Computed values

When AlNaS2 in P-3m1, No. 164 is calculated with SevenNet-0+D3(BJ) (machine-learned potential), the volume of the conventional unit cell is 69.52 Å³, the number of formula units Z is 1 and the volume per atom is 17.38 Å³.

We ran PBEsol on CdCuGaHgSe4 in I-4, No. 82 and found that its volume of the conventional unit cell is 395.9 Å³ and its number of atoms in the cell is 16.

When ordered Mg0.5Cd0.5As2 in F222, No. 22 is calculated with HSE06, the volume of the conventional unit cell (24 atoms) is 593.3 Å³ and the volume per atom is 24.72 Å³.

We ran PET-MAD-S 1.6 (machine-learned potential) on Mg6S2Se3Te in P3m1, No. 156 and found that its volume of the conventional unit cell (Z = 1) is 314.3 Å³.

When MgO2Sn in Imma, No. 74 is calculated with r2SCAN+D3(BJ), the volume of the conventional unit cell (Z = 4) is 260.3 Å³ and the volume per atom is 16.27 Å³.

We ran revTPSS on AlInO3 in Pm-3m, No. 221 and found that its volume of the conventional unit cell (5 atoms) is 49.94 Å³.

We ran EAM (force field) on Ta2Al in I41/amd and found that its volume of the conventional unit cell is 419.8 Å³ and its number of formula units Z is 8.

When Fe3PtNi12 in P4/mmm is calculated with HSE06, the volume of the conventional unit cell is 183.8 Å³ and the number of formula units Z is 1.